Computed values

## ordered Mg0.5Zn0.5I2 in P2/m, No. 10, ultrathin sheet, 2-layer stack
PET-OMAD-S+D3(BJ) (machine-learned potential) results
cleaving energy: 0.4 J/m^2

## Cu3Al2RhO6 in C2/m
GGA-PBEsol results
remark: doubtful
m_e*: 1.51 m_e

## C40 CrSi2
LDA results
E_f: -0.5 eV/atom
experiment: formation enthalpy = -23.1 kcal/mol (298 K)

## Sc2OsPd in Fm-3m, No. 225
r²SCAN results
crystal density: 9.47 g/cm³
energy of cohesion: 5.79 eV/atom
DOS at E_F: 0.26 per eV per atom

## O3-NaScO2, at a pressure of 8 GPa
LDA results
calculated smallest direct gap: 4.753 eV

## Hf3CoB3 in Cmcm
r²SCAN results
E_f: -0.7 eV/atom

## PtHf2N2Br4 in C2/m, No. 12
r2SCAN+D4 results
crystal density: 7.04 g/cm³
decomposition energy (negative if stable): 84 meV/atom

## PbCdTeO6 in P312, No. 149
r²SCAN results
volume: 13 Å3/atom

## LiAgF5 in P4/n, No. 85
r²SCAN results
maximum magnetic moment on an individual atom: 0.12 μB
saturation magnetic polarisation J_s: 0.00 T
min(E_non-FM) − E_FM: -20 meV per magnetic atom

## TiGeSb in Pnma
r²SCAN results
net magnetic moment μ: 0.0 μB per atom

## CaIn2Te in I4/mmm, No. 139, wavelength: 633, thickness: 10
GGA-PBEsol results
minimum principal-axis plasma energy ħω_p,min: 4.90 eV
optical reflectance for 633 nm light: 60 %
−Re(ε)/Im(ε) at a wavelength of 633 nm: 0.23
lightness L*: 77
a*: 5
CIE b*: 14

## BaCuVSe4 in I-4
r²SCAN results
r2SCAN high-frequency relative permittivity: 8.71

## Zn2SbI in P-3m1, No. 164
r2SCAN+D4 results
net magnetic moment μ: 0.0 μB per atom

## Li3AlP2 in P-4m2
r2SCAN+rVV10 results
crystal density: 2.00 g/cm³
energy of cohesion: 3.21 eV/atom
experiment: Li3AlP2 (orthorhombic): density = 1.866 g/cm³ (X-ray density)

## Ba2CeAs2H2 in R-3m, No. 166
r2SCAN+rVV10 results
crystal density: 5.11 g/cm³
energy of cohesion: 3.91 eV/atom

## EuSiN2 in P21/c, No. 14
GGA-PBE results
E_f: -1.1 eV/atom

## AlB2N2P in I-4m2
MACE-MPA-0 (machine-learned potential) results
compression modulus: 156 GPa

## HgHfF6 in R-3, No. 148
r2SCAN+U results
net magnetic moment μ: 0.0 μB per atom

## Li10Fe9O19 in C2/m, No. 12
r2SCAN+U results
crystal density: 4.30 g/cm³
decomposition energy (negative if stable): 9 meV/atom

## HfPd2Si2 in I4/mmm, No. 139
GGA-PBEsol results
remark: without LO-TO splitting
highest Γ-point phonon frequency: 552 cm⁻¹

## GaAs, doped with 10^19 cm⁻³ Be, grown at 600 °C with anion share 0.5
VASP (PBEsol with hybrid band edges) results
remark: in holes, at the solubility limit
base-10 logarithm of the doping limit per cm³: 19.54

## RhCuAl in F-43m, No. 216, keeping the AgCuAl lattice
GGA-PBEsol results
density of states N(E) averaged over approximately E_F ± 0.2 eV: 0.528 states/eV per atom
average Fermi velocity: 5.152 10⁵ m/s
direction-averaged Drude plasma frequency: 4.976 eV
directionally averaged resistivity–mean free path product: 11.85 10⁻¹⁶ Ω m²

## CuIn4 in P4/mmm, No. 123
r2SCAN+rVV10 results
net magnetic moment μ: 0.0 μB per atom

## SrZnHf2O6 in R3, No. 146
HSEsol results
calculated minimum direct band gap: 5.38 eV
crystal density: 8.09 g/cm³
decomposition energy (negative if stable): 115 meV/atom